DFT results

When RbLi2Au4 (P4/mmm, tetragonal) is calculated with r2SCAN, the unit cell volume (7 atoms) is 148.8 Å³.
We ran r2SCAN on Cs2Ac2SeS3 (Pm) and found that its unit cell volume (8 atoms) is 289.7 Å³.
We ran r2SCAN on ScTi3Sn7SbO16 (P2/m, monoclinic) and found that its unit cell volume (Z = 2) is 877.5 Å³.
When PdAgCuO4 (Imma, orthorhombic) is calculated with r2SCAN, the unit cell volume (28 atoms) is 331.4 Å³.
When B1 ZrN is calculated with LDA, the cell volume (8 atoms) is 92.66 Å³ and the volume per atom is 11.58 Å³.
We ran CHGNet 0.3.0 (machine-learned potential) on ordered NiGe0.25Si0.75 (P2_1, monoclinic) and found that its conventional cell volume (16 atoms) is 200.7 Å³.
When Li4GeO4 (Cmcm) is calculated with r2SCAN, the volume of the unit cell (36 atoms) is 342.0 Å³ and the volume per atom is 9.500 Å³.
When SnSSe (R3m, rhombohedral) is calculated with r2SCAN+D3(BJ) (remark: doubtful: it relaxed to a cell whose proportions differ from the given one's by over 8%), the conventional cell volume (hexagonal axes) is 428.8 Å³ and the number of formula units Z is 6.
When LiCuAl2S4 (I-4) is calculated with LDA, the unit-cell volume (16 atoms) is 289.3 Å³.
When ordered Mg0.5Zn0.5Y (P4/mmm, tetragonal) is calculated with MACE-MPA-0 (machine-learned potential), the conventional cell volume is 101.0 Å³, the number of atoms in the cell is 4 and the volume per atom is 25.24 Å³.
We ran r2SCAN on Ba6MgZnS8 (R32) and found that its conventional cell volume (hexagonal axes) is 1424 Å³ and its number of formula units Z is 3.
When Mo2CuP (C2/m, monoclinic) is calculated with r2SCAN, the unit cell volume is 428.2 Å³, the number of formula units Z is 8 and the volume per atom is 13.38 Å³.
We ran r2SCAN+rVV10 on Ba2RhAuN (P4/mmm, tetragonal) and found that its conventional cell volume (Z = 1) is 122.3 Å³.
We ran r2SCAN on MoMnSn4 (I422, tetragonal) and found that its cell volume V is 250.1 Å³, its number of atoms in the cell is 12 and its volume per atom is 20.84 Å³.
When Pb4Te3S (Pm-3m, cubic) is calculated with PBE, the unit cell volume is 268.8 Å³, the number of formula units Z is 1 and the volume per atom is 33.60 Å³.
We ran r2SCAN+rVV10 on In2BN (Pma2, orthorhombic) and found that its volume of the conventional unit cell (Z = 4) is 309.3 Å³.